Simulation summary

(10-10)-oriented hexagonal LiSrP surface (space group P6_3/mmc), Li (out of LiP) termination above P (out of LiP) and 2 Sr, from the bulk band edges; r2SCAN; surface ionization energy 3.12 eV
rhombohedral CuSnAsSe (space group R3m), on the lattice of CuGeAsSe; SevenNet-l3i5 (machine-learned potential) (remark: without LO-TO splitting); highest zone-center phonon frequency 247 cm-1
orthorhombic BaLaAg2 (space group Pmn2_1); r2SCAN; shear modulus 12.4 GPa; Young's modulus 33.2 GPa; Poisson ratio 0.34; density 6.38 g/cm³; hydrostatic bulk modulus 35.3 GPa; universal anisotropy index 0.06
cubic Lu2O3 (space group Ia-3); an estimate of Ce³⁺'s light (r2SCAN+U ΔSCF and a learned potential's force constants, scaled to measurement); estimated energy of Ce³⁺'s 5d-4f emission 2.07 eV
orthorhombic KCN (space group Pmmn); PBE; formation energy -0.28 eV/atom; vs observed: KCN (Fm-3m): formation enthalpy = -113 kJ/mol (298 K)
orthorhombic BaAlSi (space group Pnma); r2SCAN; absorption of a small sphere in water (400 to 700 nm) 14 μm²/μm³; absorption of a small sphere in water (700 to 1350 nm) 7.4 μm²/μm³
tetragonal DyIr2Si2 (space group P4/nmm); r2SCAN (remark: 4f levels left out); calculated band gap 0.00 eV
CsYSe2 (space group P63/mmc); r2SCAN+rVV10; mean electron effective mass 0.50 m_e
K2DyPuO6 (space group Fm-3m); r2SCAN; nearest neighbours (Pu–O) 2.00 Å; nearest neighbours (Dy–O) 2.24 Å; nearest neighbours (K–O) 3.00 Å
rhombohedral ordered Ba0.2Sr0.8O (space group R-3m); r2SCAN+U; calculated band gap 3.24 eV
monoclinic C6H3KN2O4 (space group Cc); HSE06; calculated band gap 3.87 eV
tetragonal ordered Mg0.5Hg0.5SiP2 (space group I-4); HSE06; calculated band gap 2.19 eV